Simulation summary

- corundum-type Mg4Ta2O9 [P-3c1]: r2SCAN with the gap of HSE06, with independent particles film's extinction coefficient k at 633 nm 0.00, film's refractive index n at 633 nm 1.92